formula	symmetry	case	method	remark	result
K4SrU3O12	Im-3m	(100) surface, ending in half a plane of K4O2 over O	DFT-r2SCAN	-	energy of occupied surface states above the valence band maximum 0.24 eV; average surface stress (f_xx + f_yy)/2 (positive in tension) 0.5 N/m
Ag4SiO4	#86	Sr_Ag defect	DFT-HSE06	further charges may be stable	(-/+) defect level above the top of the valence band 1.69 eV; (-/+) defect level below the bottom of the conduction band 0.16 eV
wurtzite GaN	P63mc	Ge on Ga's site next to Li on Ga's site	DFT-HSE06	shallow levels aren't counted	highest stable charge state 1 e; minimum stable charge -1 e
Cr3Mg2LuS8	#166	-	DFT-r2SCAN	-	average net Bader charge per Lu atom 1.98 e; average net Bader charge per Mg atom 1.68 e; average net Bader charge per Cr atom 1.45 e; average net Bader charge per S atom -1.21 e
Bi3SnLa8Te4	#166	-	r2SCAN+rVV10	-	occupied Sn 5p band centre relative to E_F -1.41 eV; bismuth 6s occupation number per atom 1.6; occupied Bi 6s band centre relative to E_F -10.83 eV; bismuth 6p occupation number per atom 3.7; occupied Bi 6p band centre relative to E_F -2.29 eV; tellurium 5s occupation number per atom 1.6
Pr2SiO4(CN2)	P-1	at 300 K	DFT-r2SCAN	-	grain-interior phonon thermal conductivity parallel to a at 100 nm grain size 2.2 W/m-K; intragranular κ_lat along the b axis (grain size 100 nm) 2.2 W/m-K; κ_L ∥ c (within one 100 nm grain) 1.8 W/m-K
MnCa2As2	#36	-	r2SCAN and PBEsol+U	-	ε_s 16
Sn2ZnIr2	#71	-	DFT-r2SCAN	-	Drude plasma frequency 5.38 eV; root-mean-square Fermi velocity 7.11 ×10⁵ m/s; ρ_0 × λ 12.7 ×10⁻¹⁶ Ω m²; lowest free-carrier plasma energy 4.78 eV; plasma frequency along the direction where it is highest 6.18 eV; ρλ product along the best axis 10.2 ×10⁻¹⁶ Ω m²
KIO3	#146	V_O^{×} defect (site 3 of 4), supercell size: 40 atoms, reference: pure elements	DFT-r2SCAN	-	formation enthalpy 1.7 eV
CaPd3Ga2	P6/mmm	-	DFT-r2SCAN	-	volume per atom 18 Å³/atom
C2H14B2N2	#14	-	r2SCAN+rVV10	-	compression modulus 10 GPa
IrNiTeO6	#163	-	DFT-r2SCAN	-	Weiss temperature θ_W 23 K
Ni3Fe	#44	-	DFT-r2SCAN	-	unscreened Drude ħω_p 6.51 eV; lowest principal unscreened plasma frequency 5.96 eV; LSPR quality factor −ε′/ε″ (λ = 633 nm) 0.36; α_s (opaque sample) 32 %; visible light transmittance of a 10 nm film 18 %; width of the energy range where the principal components of Re ε differ in sign 0.00 eV
ordered Hg0.5Zn0.5S0.5Se0.5	#186	-	GLLB-SC	-	m_e* 0.07 m_e
SnHgCu2TeS3	#8	-	r2SCAN with spin–orbit coupling	The undoped crystal's own electrons and holes change the coefficient by 10 μV/K or more up to 10¹⁹ per cm³ at 300 K, up to 10²⁰ at 600 K and up to 10²⁰ at 900 K, and the second set's often at heavier doping and lower temperature too. Those values, of which some even have their sign reversed, hang on the gap, and on giving electrons and holes the same relaxation time. r2SCAN usually makes a gap too narrow. HSE06 gives these bands a gap of 0.51 eV	thermoelectric power of the undoped crystal at room temperature -55 μV/K; thermoelectric power of the undoped crystal at 600 K -65 μV/K; thermoelectric power of the undoped crystal at 900 K -66 μV/K
HfDy2S5	#62	-	DFT-r2SCAN	-	1D u_rms(Dy) at 0 K 0.034 Å; 1D u_rms(Hf) at 0 K 0.031 Å; 1D u_rms(S) at 0 K 0.048 Å
U3O8	#162	-	DFT-PBEsol	doubtful	mean density of states in a window of roughly ±0.4 eV centred on E_F 1.004 states/eV per atom; spin polarization around the Fermi energy 62.76 %
Nb2SrKO6F	#71	absolute temperature 300 K	DFT-r2SCAN	-	median mean free path (MFP) of heat-conducting phonons 5.6 nm; median heat-carrier speed 3.0 km/s; median lifetime of the phonons responsible for heat conduction 2.4 ps
NbAl3Sr3Si2O14	#150	temperature: 300	DFT-r2SCAN	-	maximum over directions of the r2SCAN lattice thermal conductivity (LTC) at room temperature 3.45 W/m-K; lattice contribution to the thermal conductivity at room temperature (directional average, single isotope per element, r2SCAN + BTE) 2.68 W/m-K; τ_4ph⁻¹/τ_tot⁻¹ for heat-carrying modes (r2SCAN-BTE, T = 300 K) 14.0 %; thermal-conductivity-weighted median phonon mean free path at room temperature from r2SCAN BTE calculations 14.5 nm; lattice thermal conductivity κ_a at room temperature from r2SCAN BTE calculations 2.28 W/m-K; κ_lat,b (300 K, BTE, r2SCAN) 2.28 W/m-K
Zr4GaC2	Cmcm	-	DFT-r2SCAN	-	T_c assuming an effective Coulomb repulsion μ* of 0.10 0.66 K; T_c assuming an effective Coulomb repulsion μ* of 0.16 0.00 K
zinc-blende HgTe	-	-4.5% biaxial strain parallel to (001)	Stillinger-Weber (force field)	-	lowest ω_opt(Γ) (< 0 if imaginary) 172.1 1/cm
PbFeTeO6	#163	-	mBEEF	doubtful: it includes the strain energy of another functional's geometry	formation energy per atom -1.4 eV atom⁻¹
Sb4S3Se3	-	sheet	DFT-r2SCAN	doubtful	ionization potential (IP) 5.6 eV
Fm-3m TiN(100) on Fm-3m TiC(100)	-	-	r2SCAN+rVV10	-	ideal work of separation (W_sep) 4.15 J/m^2; shortest nearest-neighbor distance across the interface 2.09 Å; contact potential across the interface -1.60 eV